First-principles data

| Formula | Space group | Theory | Result |
|---|---|---|---|
| cubic HfV3N4 | Pm-3m | PBEsol+DMFT | γ 33.056 mJ/(mol K²) |
| tetragonal V2Co2GaSb | I-42d | r2SCAN | constant-volume heat capacity (Cv, 50 K) 22.2 J/(mol K); constant-volume heat capacity (Cv, 100 K) 71.4 J/(mol K); constant-volume heat capacity (Cv, 200 K) 120.6 J/(mol K); constant-volume heat capacity (Cv, 298 K) 135.0 J/(mol K); constant-volume heat capacity (Cv, 600 K) 145.8 J/(mol K); constant-volume heat capacity (Cv, 1000 K) 148.2 J/(mol K) |
| cubic EuV2Al20 | Fd-3m | r2SCAN | E_hull 0.0 meV/atom; cohesive energy 3.84 eV atom⁻¹; electronic density of states at the Fermi level N(EF) 0.34 per eV per atom; γ_band 18.6 mJ/(mol K²); ρ 3.51 g/cm³ |
| Y3CuGa3 | C2/m | r2SCAN | E_hull 15 meV/atom; cohesive energy 4.21 eV atom⁻¹; electronic density of states at the Fermi level N(EF) 0.45 per eV per atom; γ_band 7.49 mJ/(mol K²); ρ 5.89 g/cm³ |